With r2SCAN meta-GGA, we obtain for Er$_{2}$Mg$_{2}$Ru (I4/mmm) a states at the Fermi level of 0.46 per eV per atom.